Crystal & Method & Remark & Result \\
\hline
P6/mmm YSi2(10-11) on C2/c Ta2O5(100) & r²SCAN+rVV10 & this method failed a lab check: work of separation & ideal work of separation (W$_{sep}$) 0.87 J/m^2 \\
Cu$_{3}$TaSe$_{4}$(110)/cubic CdS(110) & r²SCAN+rVV10 & - & ideal work of separation (W$_{sep}$) 0.689 J/m^2; smallest cross-interface atomic separation 2.19 angstrom \\
Au(110)/BaMgF$_{4}$(010) & r²SCAN+rVV10 & this method failed a lab check: work of separation & ideal work of separation (W$_{sep}$) 0.472 J/m^2 \\
Bi$_{2}$S$_{3}$(100)/tetragonal BaTiO$_{3}$(110) & r²SCAN+rVV10 & - & ideal work of separation (W$_{sep}$) 0.69 J/m^2; smallest cross-interface atomic separation 2.79 angstrom; potential step due to the interface dipole 0.22 eV \\
Fm-3m ThGe(100) on P6/mmm YGa2(10-11) & r²SCAN+rVV10 & - & ideal work of separation (W$_{sep}$) 1.80 J/m^2; smallest cross-interface atomic separation 2.48 angstrom; work function difference (film minus the substrate) -0.30 eV \\
Pb$_{2}$ZrTiO$_{6}$(110) [perovskite (100)]/BaMg$_{2}$Bi$_{2}$(0001) & r²SCAN+rVV10 & - & ideal work of separation (W$_{sep}$) 1.30 J/m^2; smallest cross-interface atomic separation 2.02 angstrom; potential step due to the interface dipole -0.955 eV \\
Y$_{5}$Si$_{3}$(10$\bar{1}$0)/β-MoTe$_{2}$(001) & r²SCAN+rVV10 & - & ideal work of separation (W$_{sep}$) 1.58 J/m^2; smallest cross-interface atomic separation 2.94 angstrom; work function difference (film minus the substrate) -1.76 eV \\
BaF$_{2}$(110)/hexagonal MoTe$_{2}$(0001) & r²SCAN+rVV10 & - & ideal work of separation (W$_{sep}$) 0.240 J/m^2; smallest cross-interface atomic separation 3.45 angstrom; potential step due to the interface dipole -0.341 eV \\
ZrI$_{2}$ homobilayer & r²SCAN+rVV10 & - & work of adhesion (W$_{ad}$) 0.240 J/m^2; k$_{s}$ 8.36 GPa/nm; spacing between the closest atomic planes of the two layers 3.11 angstrom \\
P-3m1 MgBe2N2(10-11) on R-3c AlF3(10-14) & r²SCAN+rVV10 & - & ideal work of separation (W$_{sep}$) 0.876 J/m^2; smallest cross-interface atomic separation 1.57 angstrom; potential step due to the interface dipole -3.60 eV \\
Rb$_{2}$S(111)/SrTiO$_{3}$(100), lattice match 2 & r²SCAN+rVV10 & - & ideal work of separation (W$_{sep}$) 0.436 J/m^2; smallest cross-interface atomic separation 2.45 angstrom; potential step due to the interface dipole -2.19 eV \\
TiO$_{2}$(112) [I4$_{1}$/amd]/Na$_{2}$O(110), lattice match 2 & r²SCAN+rVV10 & - & ideal work of separation (W$_{sep}$) 1.74 J/m^2; smallest cross-interface atomic separation 1.76 angstrom; potential step due to the interface dipole 2.70 eV \\
SrMg$_{2}$Sb$_{2}$(0001)/BaSnO$_{3}$(110) & r²SCAN+rVV10 & - & ideal work of separation (W$_{sep}$) 1.17 J/m^2; smallest cross-interface atomic separation 1.92 angstrom; potential step due to the interface dipole -0.518 eV \\
PtSe$_{2}$(0001)/SiGe(110) & r²SCAN+rVV10 & this method failed a lab check: work of separation & ideal work of separation (W$_{sep}$) 0.58 J/m^2 \\
HoTl(111)/Cu(111), lattice match 2 & r²SCAN+rVV10 & - & ideal work of separation (W$_{sep}$) 2.41 J/m^2; smallest cross-interface atomic separation 2.67 angstrom; work function difference (film minus the substrate) -0.732 eV \\
hexagonal NbN(10$\bar{1}$2)/Te(10$\bar{1}$0) & r²SCAN+rVV10 & this method failed a lab check: work of separation & ideal work of separation (W$_{sep}$) 3.11 J/m^2 \\
NiB(010)/FePd(001) & r²SCAN+rVV10 & - & ideal work of separation (W$_{sep}$) 3.83 J/m^2; smallest cross-interface atomic separation 2.12 angstrom; work function difference (film minus the substrate) 0.63 eV \\
SrMg(111)/RbSmO$_{2}$(0001) & r²SCAN+rVV10 & this method failed a lab check: work of separation & ideal work of separation (W$_{sep}$) 0.148 J/m^2 \\
ErAs(100)/ZrCoBi(100) & r²SCAN+rVV10 & this method failed a lab check: work of separation & ideal work of separation (W$_{sep}$) 1.77 J/m^2 \\
PdCoO$_{2}$(0001)/Sr(0001) & r²SCAN+rVV10 & - & ideal work of separation (W$_{sep}$) 4.76 J/m^2; smallest cross-interface atomic separation 2.21 angstrom; work function difference (film minus the substrate) 5.06 eV \\
SrN$_{6}$(001)/ZnGa$_{2}$Te$_{4}$(100) & r²SCAN+rVV10 & - & ideal work of separation (W$_{sep}$) 0.614 J/m^2; smallest cross-interface atomic separation 2.00 angstrom; potential step due to the interface dipole 0.273 eV \\
Zr$_{3}$AlN(001)/monoclinic ZrO$_{2}$(110) & r²SCAN+rVV10 & this method failed a lab check: work of separation & ideal work of separation (W$_{sep}$) 2.10 J/m^2 \\
Im-3m Na(100) on I41md TaP(101), fit 4 & r²SCAN+rVV10 & - & ideal work of separation (W$_{sep}$) 1.82 J/m^2; smallest cross-interface atomic separation 2.69 angstrom; work function difference (film minus the substrate) -2.91 eV \\
CaCl$_{2}$(H$_{2}$O)$_{2}$ homobilayer & r²SCAN+rVV10 & - & work of adhesion (W$_{ad}$) 0.338 J/m^2; k$_{s}$ 18.3 GPa/nm; spacing between the closest atomic planes of the two layers 0.890 angstrom \\